Simulation summary

With PBEsol, we obtain for ZnAl$_2$GeN$_4$ [Pm] a min. optical phonon freq. at Γ (imag. as negative) of 136.3 cm-1. Calculations on Re3Si4 [I4/mmm] (at 8 GPa) with PET-MAD-S 1.6 (machine-learned potential) yield a min. optical phonon freq. at Γ (imag. as negative) of 87.90 cm-1. With HSE06, we obtain for Zn2STe [P3m1] (+3% uniaxial strain along [11-20], other dimensions held) a min. optical phonon freq. at Γ (imag. as negative) of 37.80 cm-1. With HSE06, we obtain for CaMgAgLa [F$\bar{4}$3m] a min. optical phonon freq. at Γ (imag. as negative) of 67.25 cm-1.